[r²SCAN] GdInPt4 (space group F-43m, cubic): heat of formation = -0.9 eV/atom